the strontium rhodium boride Sr3Rh8B6 (space group #69) was studied in DFT-r2SCAN, where its unit cell volume equals 950.0 Å³, its number of atoms in the cell equals 68 and its volume per atom equals 13.97 Å³. Within BEEF-vdW, the palladium germanide Pd4Ge (space group #10) is found to have a unit cell volume of 83.29 Å³ and a number of atoms in the cell of 5. Within r2SCAN+rVV10, Bi2ZnTe2S2 (space group R-3m) is found to have a unit cell volume (hexagonal axes) of 1194 Å³, a number of formula units Z of 6 and a volume per atom of 28.44 Å³. Within DFT-HSE06, the zirconium titanium silicide ZrTi3Si4 (space group #8) is found to have a unit cell volume of 245.8 Å³ and a number of atoms in the cell of 16. Within DFT (LDA), the gold gallium telluride AuGaTe2 (space group #122) is found to have a unit cell volume (16 atoms) of 472.5 Å³. Al6SiGe (space group P-6m2) was studied in PBE+D3(BJ), where its unit cell volume (8 atoms) equals 127.3 Å³. La2Pt3AuSi4 (space group Amm2) was studied in DFT-PBEsol, where its unit cell volume (20 atoms) equals 371.9 Å³. the ytterbium palladium germanide Yb2PdGe6 (space group #64) was studied in DFT-r2SCAN, where its unit cell volume (72 atoms) equals 1439 Å³. NS3Y4 (space group #139) was studied in r2SCAN+SOC, where its unit cell volume (Z = 2) equals 314.9 Å³. Within DFT (LDA), intermetallic WMo (space group #35) is found to have a unit cell volume (16 atoms) of 242.8 Å³. Within r2SCAN+rVV10, the calcium tin fluoride CaSn2F6 (space group #2) is found to have a unit cell volume (18 atoms) of 287.5 Å³ and a volume per atom of 15.97 Å³. Within PET-OMAD-S (machine-learned potential), the scandium sulfide Sc2S3 (space group #15) is found to have a unit cell volume (Z = 4) of 408.8 Å³ and a volume per atom of 20.44 Å³. Within r2SCAN+rVV10, intermetallic CaHgSn (space group #194) is found to have a unit cell volume (6 atoms) of 160.3 Å³. Within GFN1-xTB (tight binding), the cobalt nickel silicide CoNi3Si4 (space group #26) (remark: doubtful: it relaxed to a cell whose proportions differ from the given one's by over 8%) is found to have a unit cell volume (16 atoms) of 214.4 Å³. the rubidium barium oxide Rb3Ba4O (space group #123) was studied in r2SCAN+rVV10, where its unit cell volume equals 489.9 Å³ and its number of formula units Z equals 1. the titanium aluminum oxide TiAlO3 (space group #148) was studied in DFT-PBEsol, where its unit cell volume (hexagonal axes) equals 284.3 Å³, its number of atoms in the cell equals 30 and its volume per atom equals 9.478 Å³.